{"compound": "Zn8TeSe7", "space_group": "F-43m", "method": "r2SCAN meta-GGA", "remark": "signs depend on the cell's orientation", "linear EO (Pockels) coefficient r41 [pm/V]": 2.58}